Simulation summary

When a neutral Cu-on-Se antisite (next to 3 Cu and 1 Ge) in TiCu6GeSe8 (I-4m2) (32-atom cell, from the pure elements) is calculated with MS1 (remark: doubtful: it includes the strain energy of another functional's geometry), the formation energy E_f is 2.17 eV. We ran DFT (PBEsol) on the neutral C interstitial in CaY₃Ag₄ (P4/mmm, #123) (pure-element reservoirs, 32-atom supercell) and found that its formation energy E_f is 0.81 eV. When neutral antisite P on the N sublattice (site 1 of 3) in In₆N₃PAs₂ (Cm, #8) (pure-element reservoirs, 36-atom supercell) is calculated with HSE06 hybrid DFT (remark: doubtful: it includes the strain energy of another functional's geometry), the formation energy E_f is -1.22 eV. When neutral antisite Ti on the Mo sublattice (site 2 of 2) in Ti₂SiMoC₄ (P3m1, #156) (pure-element reservoirs, 48-atom supercell) is calculated with r2SCAN meta-GGA, the formation energy E_f is -1.58 eV. When a neutral Ti-site vacancy in Ti₇NbN₈ (Fm-3m, #225) (Wyckoff 24d, x = 0, y = 0.25, z = 0.25, titanium-rich growth) is calculated with r2SCAN meta-GGA, the formation energy E_f is 2.72 eV. When a neutral Pd-site vacancy (12-fold site) in ScPd₅Sb (P4/mmm, #123) (pure-element reservoirs, 28-atom supercell) is calculated with r2SCAN meta-GGA, the formation energy E_f is 2.13 eV. We ran DFT (PBEsol) on a neutral La-on-Rh antisite in LaRh2Zn3 (P6/mmm) (36-atom cell, from the pure elements) and found that its formation energy E_f is 2.08 eV. We ran HSE06 hybrid DFT on a neutral Pb-site vacancy (next to 1 S) in ordered PbS₀.₂₅Se₀.₂₅Te₀.₅ (Pm, #6) (pure-element reservoirs, 32-atom supercell) (remark: doubtful: it includes the strain energy of another functional's geometry) and found that its formation energy E_f is 1.87 eV. When a neutral Pd-on-Ir antisite in IrPt4Pd3 (C2/m) (32-atom cell, from the pure elements) is calculated with r²SCAN+D3(BJ)+SOC (remark: doubtful: it includes the strain energy of another functional's geometry), the formation energy E_f is -0.45 eV. When a neutral Bi-site vacancy in BiGa₂Al(BO₃)₄ (C2, #5) (at the Bi-rich extreme) is calculated with r2SCAN meta-GGA, the formation energy E_f is 7.89 eV. When a neutral O-site vacancy in Li₂FeAlO₄ (Pc, #7) (at the O-rich extreme) is calculated with r²SCAN+U, the formation energy E_f is 4.93 eV. We ran N12 on neutral antisite Si on the Au sublattice (site 1 of 3) in Sr₂Au₄ZnSi₃ (P-4m2, #115) (pure-element reservoirs, 30-atom supercell) (remark: doubtful: it includes the strain energy of another functional's geometry) and found that its formation energy E_f is 0.52 eV. We ran r2SCAN meta-GGA on a neutral Sn-site vacancy in Sc₂Ni₂Sn (P4/mbm, #127) (at the Sn-rich extreme) (remark: ends as Ni on Sn's site beside a vacancy of Ni) and found that its formation energy E_f is 2.33 eV. When neutral antisite S on the Se sublattice (site 5 of 5) in TaSn₂SSe₅ (P3m1, #156) (pure-element reservoirs, 36-atom supercell) is calculated with rVV10, the formation energy E_f is -0.47 eV. When a neutral Sr-site vacancy in SrPd₂Au₄ (I4/mmm, #139) (pure-element reservoirs, 28-atom supercell) is calculated with BLYP (remark: doubtful: it includes the strain energy of another functional's geometry), the formation energy E_f is 3.12 eV. We ran r²SCAN+rVV10 on a neutral Cu-site vacancy in Hf₅Pt₂Cu₃In₃Sn₂ (P6₃mc, #186) (at the Cu-rich extreme) and found that its formation energy E_f is 1.16 eV. When a neutral In-site vacancy (site 1 of 2) in ordered In₀.₃₇₅Ga₀.₆₂₅Sb (P-4m2, #115) (pure-element reservoirs, 32-atom supercell) is calculated with HSE06 hybrid DFT (remark: doubtful: it includes the strain energy of another functional's geometry), the formation energy E_f is 2.99 eV. When a neutral Se-site vacancy (site 1 of 3) in ordered Hf₀.₅Zr₀.₅Se₁.₅Te₀.₅ (P-3m1, #164) (pure-element reservoirs, 36-atom supercell) is calculated with OFR2 (remark: doubtful: it includes the strain energy of another functional's geometry), the formation energy E_f is 3.75 eV. When a neutral Al vacancy in Heusler Cu2ZrAl (Fm-3m) (Al-rich) is calculated with r2SCAN meta-GGA (remark: ends as Cu on Al's site beside a vacancy of Cu), the formation energy E_f is 1.30 eV. When a neutral O-site vacancy (4-fold site) in MgCoCuO₄ (Imma, #74) (pure-element reservoirs, 28-atom supercell) is calculated with r2SCAN meta-GGA, the formation energy E_f is 3.05 eV. We ran r2SCAN meta-GGA on a neutral Ta-site vacancy in Mn₂TaSe₆ (C2/m, #12) (at the Ta-rich extreme) and found that its formation energy E_f is 3.75 eV. When a neutral Ti-site vacancy in SrTiO₃ (R-3c, #167) (pure-element reservoirs, 40-atom supercell) is calculated with r²SCAN-L (remark: doubtful: it includes the strain energy of another functional's geometry), the formation energy E_f is 15.00 eV. We ran r2SCAN meta-GGA on a neutral Sn vacancy in NiAs-type PtSn (P63/mmc) (Sn-rich) and found that its formation energy E_f is 2.41 eV. We ran r2SCAN meta-GGA on a neutral O-site vacancy in Y₃InO₆ (Ia-3, #206) (at the O-rich extreme) and found that its formation energy E_f is 5.43 eV. We ran SOGGA on a neutral native Lu interstitial in YLuS₃ (Cmcm, #63) (pure-element reservoirs, 30-atom supercell) (remark: doubtful: it includes the strain energy of another functional's geometry) and found that its formation energy E_f is 1.10 eV. When neutral antisite Ge on the Zn sublattice in ZnGeN₂ (R3m, #160) (pure-element reservoirs, 28-atom supercell) is calculated with PBEsol+D3 (remark: doubtful: it includes the strain energy of another functional's geometry), the formation energy E_f is 1.15 eV. We ran r2SCAN meta-GGA on a neutral Bi-site vacancy in Ca₃Pd₆Bi₅ (Immm, #71) (at the Bi-rich extreme) and found that its formation energy E_f is 1.50 eV. We ran r2SCAN meta-GGA on a neutral Se-site vacancy in ordered Ba₀.₅Sr₄Ca₀.₅Si₂Se₄ (P2₁/m, #11) (at the Se-rich extreme) and found that its formation energy E_f is 4.76 eV. We ran r2SCAN meta-GGA on a neutral Cu-site vacancy in YCu₂Si₂ (I4/mmm, #139) (at the Cu-rich extreme) and found that its formation energy E_f is 1.28 eV. We ran r²SCAN+rVV10 on a neutral Te-site vacancy in Bi₂MnTe₄ (R-3m, #166) (Te-rich growth conditions, 6c site at fractional coordinates (0, 0, 0.13)) and found that its formation energy E_f is 1.75 eV. When a neutral As-site vacancy (site 5 of 5) in ordered In₀.₈₇₅Ga₀.₁₂₅As₀.₆₂₅Sb₀.₃₇₅ (Pm, #6) (pure-element reservoirs, 32-atom supercell) is calculated with HSE06 hybrid DFT (remark: doubtful: it includes the strain energy of another functional's geometry), the formation energy E_f is 2.78 eV. When a neutral Zr-site vacancy in ZrAuGa (P6₃/mmc, #194) (at the Zr-rich extreme) is calculated with r2SCAN meta-GGA, the formation energy E_f is 1.88 eV.